Si7C [P-4m2], -2.4% biaxial strain in the (110) plane | DFT-PBEsol | lowest optical phonon at the zone centre (negative if imaginary) 86.51 cm⁻¹ | mean lattice thermal conductivity at 300 K 31.34 W/(m K) | lattice thermal conductivity across the c axis at 300 K 35.88 W/(m K) | lattice thermal conductivity along the c axis at 300 K 22.27 W/(m K) | mean lattice thermal conductivity at 300 K with a single isotope of each element 32.11 W/(m K)
GdNi4Si [Cmmm, No. 65] | DFT (r2SCAN) | electrons per atom (filled shells, Si 3p) 3.1 | band centre from the Fermi level (filled shells, Si 3p) -4.34 eV
Si1−xGex (x = 0.75)/Ge1−xSnx (x = 0.125) interface, pseudomorphic on Ge(001) | HSE06+SOC | hole barrier from the first layer into the second -0.405 eV | theoretical first layer's gap 0.788 eV
Ba8RhAu2 [C2/m, No. 12] | r2SCAN+rVV10 | electrons outside the atoms per formula unit 0.12
VMnRu [I4mm] | DFT (r2SCAN) | resistivity times mean free path along worst axis 26.2 ×10⁻¹⁶ Ω m²
rutile GeO2 [P42/mnm], O vacancy | r2SCAN with HSE06 band edges (remark: further charges may be stable) | zero phonon line (hole capture at charge 0) 2.44 eV | relaxation energy (hole capture at charge 0) 1.18 eV | mean phonon energy (hole capture at charge 0) 62 meV | lower bound on the Huang Rhys factor (hole capture at charge 0) 19.1 | classical barrier to nonradiative capture (hole capture at charge 0) 0.33 eV | emission peak if radiative (hole capture at charge 0) 1.26 eV
Al3PAs2 [Cmc2_1, No. 36] | hybrid DFT (HSE06) | theoretical band gap 2.5 eV
TiSiO4 [F-43m] | hybrid DFT (HSE06) | electronic permittivity 2.36 | refractive index 1.54 | birefringence 0.000 | reflectance below the gap 0.045 | electronic polarisability 9.14 Å³ per formula unit
Y2RhIr3 [R-3m] | DFT (r2SCAN) | mean interband ε2 from 800 to 2500 nm 61
CdZn3O4 [R-3m, No. 166] | DFT (r2SCAN) | volume 11 Å³ per atom
Nb3Sn/F-terminated diamond(110) contact | DFT (r2SCAN) | interface energy -2.97 J/m²
Pd3Te2 [R32, No. 155], (11-20) facet, terminated by a half-occupied layer of Pd over 2 Te and, on the other side, terminated by a half-occupied layer of Pd over 2 Pd | DFT (r2SCAN) | mean surface energy 0.82 J/m² | mean tensile surface stress averaged over directions 0.3 N/m
CdBiO2I [I4mm, No. 107] | DFT-PBEsol | volume 20 Å³ per atom
Zr5Pb3S [P6_3/mcm, No. 193], Al in dilute solid solution | DFT (r2SCAN) (remark: it replaces Pb) | heat of solution at saturation -0.13 eV | change of volume -6.2 Å³ per solute atom
KSbS2 [C2/c, No. 15], (010) facet, terminated by K over Sb, from the bulk band edges | r2SCAN+rVV10 | surface ionization energy 4.2 eV
LiMgInMo3O12 [P-1, No. 2], (010) facet, terminated by O over 2 O and Mo, from the bulk band edges | DFT (r2SCAN) | surface ionization energy 8.9 eV